HSE06 predicts that SrMg2O3 in Cmc21 has a magnetic moment of 0.0 μB/atom. r²SCAN gives rhombohedral perovskite NiLaO3 a magnetic moment of 0.2 μB/atom. r²SCAN gives monoclinic Ca3Cu3P4O16 in P21/c a magnetic moment of 0.0 μB/atom. r²SCAN gives hexagonal Ni2FeY in P63/mmc a magnetic moment of 0.0 μB/atom.